* Li5Pt3Sb3 in I-4m2, wavelength: 633, thickness: 10: PBEsol, from the optical spectrum Drude plasma frequency 6.13 eV